Compound	Symmetry	Functional	Result
NaMgFeF6	No. 51	r2SCAN+U	volume of the conventional unit cell 224.8 Å³; number of formula units Z 2
Sb2AsBi9	No. 1	rev-vdW-DF2	unit-cell volume (12 atoms) 408.2 Å³
Hf5ZrFe8In2	C2/m	PBEsol	volume of the conventional unit cell 471.5 Å³; number of atoms in the cell 32
W3Co4Ag	No. 156	PET-OMat-S (machine-learned potential)	unit-cell volume 111.1 Å³; number of formula units Z 1; volume per atom 13.89 Å³